Calculated properties

Pt2Sn (I4/mmm)
functional: DFT-PBEsol
resistivity from phonons at 300 K (in the basal plane): 5.689 μΩ cm
resistivity from phonons at 300 K (along c): 3.774 μΩ cm
electron-phonon coupling constant λ: 0.252
electrons' mean free path at 300 K: 20.72 nm

TaMo2C3 (P-6m2)
functional: DFT (r2SCAN)
resistivity from phonons at 300 K (in the basal plane): 21.63 μΩ cm
resistivity from phonons at 300 K (along c): 60.02 μΩ cm
electron-phonon coupling constant λ: 0.464
electrons' mean free path at 300 K: 8.058 nm

Zr3BN (R-3), on the lattice of Zr3CN
functional: DFT-PBEsol
resistivity from phonons at 300 K (in the basal plane): 85.11 μΩ cm
resistivity from phonons at 300 K (along c): 87.89 μΩ cm
electron-phonon coupling constant λ: 0.619
electrons' mean free path at 300 K: 2.435 nm

CaAuSi3 (I4mm), on the lattice of CaCuSi3
functional: DFT (r2SCAN)
resistivity from phonons at 300 K (in the basal plane): 14.06 μΩ cm
resistivity from phonons at 300 K (along c): 46.61 μΩ cm
electron-phonon coupling constant λ: 0.478
electrons' mean free path at 300 K: 9.424 nm

TiNbRu4Al2 (P4/mmm)
functional: DFT (r2SCAN)
resistivity from phonons at 300 K (in the basal plane): 20.04 μΩ cm
resistivity from phonons at 300 K (along c): 21.67 μΩ cm
electron-phonon coupling constant λ: 0.276
electrons' mean free path at 300 K: 7.413 nm

La2Cu2I (P-6m2)
functional: DFT (r2SCAN)
resistivity from phonons at 300 K (in the basal plane): 63.47 μΩ cm
resistivity from phonons at 300 K (along c): 1112 μΩ cm
electron-phonon coupling constant λ: 0.560
electrons' mean free path at 300 K: 2.928 nm

BaSrLi (I4mm)
functional: DFT (r2SCAN)
resistivity from phonons at 300 K (in the basal plane): 43.58 μΩ cm
resistivity from phonons at 300 K (along c): 46.86 μΩ cm
electron-phonon coupling constant λ: 0.421
electrons' mean free path at 300 K: 6.418 nm

La2Pd2SiAs (P-6m2)
functional: DFT (r2SCAN)
resistivity from phonons at 300 K (in the basal plane): 29.32 μΩ cm
resistivity from phonons at 300 K (along c): 608.5 μΩ cm
electron-phonon coupling constant λ: 0.316
electrons' mean free path at 300 K: 6.923 nm